{"compound": "WSeS", "space_group": "Pnma", "system": "(001) surface", "method": "r2SCAN+rVV10", "surface energy [J/m²]": 1.97}
{"compound": "SrCu2Ga", "space_group": "R-3m, rhombohedral", "system": "(10-14) facet", "method": "DFT (PBE)", "surface energy [J/m²]": 0.78}